PET-OMat-S (machine-learned potential) gives InCuS₂ [P3m1, no. 156] a unit cell volume of 87.25 Å³ and a number of formula units Z of 1.

rev-vdW-DF2 gives Ba4Te3 [R-3m] a unit cell volume (hexagonal axes) of 1001 Å³, a number of formula units Z of 3 and a volume per atom of 47.67 Å³.

r2SCAN meta-GGA predicts that TiLaO₃ [Imma, no. 74] has a unit cell volume (Z = 4) of 247.2 Å³ and a volume per atom of 12.36 Å³.

r2SCAN meta-GGA gives TiHf₂MgN₄ [P3̄m1, no. 164] a unit cell volume of 257.3 Å³, a number of atoms in the cell of 24 and a volume per atom of 10.72 Å³.

r2SCAN meta-GGA predicts that BiAl₂P [I4̄2d, no. 122] has a unit cell volume of 409.3 Å³ and a number of atoms in the cell of 16.

r2SCAN+rVV10 predicts that PdTl₂Te₂ [Pbam, no. 55] has a unit cell volume of 291.7 Å³, a number of atoms in the cell of 10 and a volume per atom of 29.17 Å³.

GGA-PBEsol gives Ca₂GeSb₂ [Cmc2₁, no. 36] a unit cell volume (Z = 4) of 562.9 Å³.

DFT-LDA gives Zr₂BaCaO₆ [P4mm, no. 99] a unit cell volume of 139.8 Å³, a number of atoms in the cell of 10 and a volume per atom of 13.98 Å³.

GFN1-xTB (tight binding) predicts that V₂CN [R3̄m, no. 166] has a unit cell volume (hexagonal axes, 12 atoms) of 102.3 Å³.

GGA-PBEsol gives VAlCr₂Se₆ [R3, no. 146] a unit cell volume (hexagonal axes) of 583.9 Å³ and a number of atoms in the cell of 30.

PET-MAD-S 1.6 (machine-learned potential) predicts that SnOS [P2₁3, no. 198] has a unit cell volume of 187.9 Å³, a number of formula units Z of 4 and a volume per atom of 15.66 Å³.

r2SCAN meta-GGA predicts that Cd₃Tb [Cmcm, no. 63] has a unit cell volume (Z = 4) of 373.0 Å³ and a volume per atom of 23.31 Å³.